compound & space group & functional & electric field gradient V_zz at Ba [×10²¹ V/m²] & (V_xx − V_yy)/V_zz at the Ba site & Ba quadrupolar coupling constant C_Q (absolute value) [MHz] & position of the highest-frequency peak in the barium NQR spectrum [MHz] & electric field gradient V_zz at La [×10²¹ V/m²] & (V_xx − V_yy)/V_zz at the La site \\
\hline
orthorhombic BaLaMnO₄ & Pnma, no. 62 & r2SCAN+U & 8.45 & 0.02 & 48.2 & 24.1 & 9.74 & 0.10 \\